Formula  Symmetry  System  Method  Remark  Result
NiPS  Pca2_1  -  HSE06  -  theoretical bandgap 0.00 eV
ErGa3  Pm-3m  -  r2SCAN  -  unscreened plasma energy of the conduction electrons 7.32 eV; energy of the lowest plasmon mode 14.43 eV; Q_LSP (−ε′/ε″) at 633 nm 0.37; fraction of incident sunlight absorbed by an opaque specimen 28 %; daylight transmittance of a 10 nm film 11 %; mean imaginary dielectric constant ε₂ due to interband transitions at wavelengths of 800 to 2500 nm 32
C13H13NO2S  P-1  -  r2SCAN+rVV10  -  main component Vzz of the EFG tensor at N -8.04 ×10²¹ V/m²; asymmetry parameter of the electric field gradient at N 0.06; magnitude of CQ(N) 3.97 MHz; highest ν_NQR(N) 3.03 MHz; main component Vzz of the EFG tensor at S -18.2 ×10²¹ V/m²; asymmetry parameter of the electric field gradient at S 0.94
PaBa3F10  Cmcm  -  r2SCAN  -  energy separation to the next valence band of the same spin 0.00 eV
NiUSrBaO6  F-43m  -  PBEsol+U  -  net spin moment 0.20 Bohr magnetons per atom
InGaTe5  I-4  -  an independent-particle absorption spectrum (r2SCAN+rVV10, shifted to HSE06's gap)  -  photon energy at α = 1 × 10⁴ cm⁻¹ 1.59 eV; independent-particle birefringence Δn in the long-wavelength limit 0.721; spread of the absorption onset energy E_onset between polarisations 0.37 eV; static refractive index in the independent-particle approximation 3.59; high-frequency dielectric constant ε∞ in the independent-particle approximation 12.92; maximum theoretical power conversion efficiency (PCE) of a solar absorber layer 50 nm thick 17.7 %
YCrS3  Pnma  -  r2SCAN  -  DOS effective mass md* of the conduction band 0.85 m_0; electron effective density of states (Nc) at 300 K 2e+19 per cm³; ΔE to next CB (same spin) 0.00 eV; energy separation to the opposite-spin conduction band minimum 0.86 eV; hole effective mass mp* 3.1 m_0; m*_DOS,h 3.6 m_0
Si2SnGe  Cc  -  HSE06  -  theoretical bandgap 0.94 eV
AuLa2As2O  C2/m  -  r2SCAN  elastically unstable  elastic stiffness C46 -28.6 GPa
C6H10MnN8O  P-1  -  r2SCAN+rVV10  -  exfoliation energy 25.3 meV Å⁻²; E_exf 29 meV atom⁻¹; exfoliation energy E_exf with the layer frozen at its bulk geometry 30.8 meV Å⁻²; monolayer ionization potential 4.44 eV
CuZnRhF6  P42nm  -  r2SCAN  -  enthalpy of formation -1.92 eV/atom
Tl3IF2  P2_1/m  -  r2SCAN+rVV10  -  main component Vzz of the EFG tensor at I -3.88 ×10²¹ V/m²; asymmetry parameter of the electric field gradient at I 0.78; magnitude of CQ(I) 64.6 MHz; highest ν_NQR(I) 17.7 MHz; main component Vzz of the EFG tensor at F 1.82 ×10²¹ V/m²; asymmetry parameter of the electric field gradient at F 0.35
ZnMgS2  P-4m2  Mn_Mg defect, in the growth that favours it most  r2SCAN with HSE06 band edges  -  formation energy in the -1 charge state with the Fermi level at the valence band maximum 4.35 eV
TaP  I41md  holes  r2SCAN with spin–orbit coupling  The undoped crystal's own electrons and holes change the coefficient by 10 μV/K or more up to 10²⁰ per cm³ at 300 K, up to 10²⁰ at 600 K and up to 10²¹ at 900 K, and the second set's often at heavier doping and lower temperature too. Those values, of which some even have their sign reversed, hang on the overlap, and on giving electrons and holes the same relaxation time. r2SCAN can close a real gap. HSE06 gives these bands no gap  Seebeck coefficient α for a doping density of 1e+18/cm³ at 300 K -11 uV/K; Seebeck coefficient α for a doping density of 1e+19/cm³ at 300 K -3 uV/K; Seebeck coefficient α for a doping density of 1e+20/cm³ at 300 K 52 uV/K; Seebeck coefficient α for a doping density of 1e+21/cm³ at 300 K 30 uV/K
Cu2InCoSe4  I-42m  -  OFR2  -  electronic DOS in a window of about ±0.2 eV centered on the Fermi energy 0.464 states/eV per atom; spin polarisation in the vicinity of the Fermi level 46.14 %; maximum site-projected spin moment 2.057 μ_B
SnZnMgSe4  I-4  conduction electrons  r2SCAN with spin–orbit coupling  -  Seebeck coefficient α for a doping density of 1e+18/cm³ at 300 K -298 uV/K; Seebeck coefficient α for a doping density of 1e+19/cm³ at 300 K -125 uV/K; Seebeck coefficient α for a doping density of 1e+20/cm³ at 300 K -37 uV/K
CaMgBe2H8  P-3  -  r2SCAN  -  DOS effective mass md* of the conduction band 2.7 m_0; electron effective density of states (Nc) at 300 K 1.1e+20 per cm³; ΔE to next CB 1.24 eV; hole effective mass mp* 1.9 m_0; m*_DOS,h 4.2 m_0; valence band effective density of states Nv at 300 K 2.2e+20 per cm³
PaOSeCl  R3m  -  r2SCAN+rVV10  -  energy spacing of the two uppermost valence bands 0.00 eV
wurtzite GaN  P63mc  Mg on Ga's site next to Mn on Ga's site  HSE06  -  pairing energy (Fermi energy at the valence band edge, isolated defects minus complex) 0.92 eV; pairing energy (Fermi energy at mid-gap, isolated defects minus complex) 0.18 eV; pairing energy (Fermi energy at the conduction band edge, isolated defects minus complex) -0.49 eV; pairing energy (neutral pair from neutral constituents, isolated defects minus complex) 1.37 eV
amorphous ZrSiO4  -  As on Si's site, mean over sites  HSE06  this method missed its lab check; a learned potential made the glass  unrelaxed charge transition level from E_VBM, 0 → +1 in the 0 geometry 1.07 eV; vertical charge transition level below the CBM, charge 0 to +1 4.50 eV; unrelaxed charge transition level from E_VBM, 0 → -1 in the 0 geometry 4.56 eV; vertical charge transition level below the CBM, charge 0 to -1 1.00 eV; unrelaxed charge transition level from E_VBM, -1 → 0 in the -1 geometry 0.43 eV; vertical charge transition level below the CBM, charge -1 to 0 5.14 eV
GaInHgTe4  I-4  -  PET-OMat-S (machine-learned potential)  -  bulk modulus B0 23 GPa
Pd3Ge  Cmcm  -  r2SCAN  -  400–700 nm absorption cross section per volume of a sphere in water in the small-particle limit 22 μm²/μm³; 700–1350 nm absorption cross section per volume of a sphere in water in the small-particle limit 5.2 μm²/μm³
hexagonal MgB2(10-11) covered by W(110) (Im-3m)  -  -  r2SCAN+rVV10  -  separation work 4.43 J m-2; minimum interfacial distance 2.25 Å; contact potential difference Φ(W) − Φ(MgB2) 1.43 eV
V18RbS4  P4/mmm  -  r2SCAN  -  volume 15.5 A^3/atom